S7 Sb4 Si1 (P3̄m1) / rev-vdW-DF2 (remark: doubtful: the gap is so narrow that the bands may be inverted) / electron band mass: 0.21 m₀
CaAgZn5 (Pnma) / r²SCAN / dNN(Zn–Zn): 2.50 Å / first-neighbor distance r(Ag–Zn): 2.67 Å / first-neighbor distance r(Ca–Zn): 3.00 Å
Al1 As3 In3 P1 (Cm) / GGA-PBEsol / ΔEf: -0.3 eV/atom
Cs1 Ga3 (I4̄m2) / r²SCAN / static dielectric constant ε0: 31
Ba1 Sb1 (P6̄2m), electron carriers / HSE06 with spin–orbit coupling / absolute Seebeck coefficient S(T = 600 K) at doping level N = 1e+18 cm⁻³: -505 μV/K / absolute Seebeck coefficient S(T = 600 K) at doping level N = 1e+19 cm⁻³: -342 μV/K / absolute Seebeck coefficient S(T = 600 K) at doping level N = 1e+20 cm⁻³: -174 μV/K / absolute Seebeck coefficient S(T = 600 K) at doping level N = 1e+21 cm⁻³: -72 μV/K
Bi2 K3 Se6 Tl1 (C2/m) / r2SCAN+rVV10 / calculated smallest direct gap including spin–orbit coupling (SOC): 1.31 eV
La1 Mg2 N4 Ta1 (Pmn2₁), T = 300 K / r²SCAN / median speed of heat-carrying phonons along the highest-κ direction: 2.6 km s⁻¹ / median lifetime of heat-carrying phonons along the direction of highest thermal conductivity: 27 ps
MgHg3S4 (P-43m) / r2SCAN+rVV10 / energy offset between the first and second valence bands: 0.00 eV